Within GGA-PBEsol, TaNbV3 [Cm] (at p = 3 GPa) is found to have a volume of 14.7 Å³ per atom. Within r2SCAN meta-GGA, IrPt8 [I4/mmm] is found to have a nearest neighbours (Pt–Pt) of 2.75 Å and a nearest neighbours (Ir–Pt) of 2.76 Å.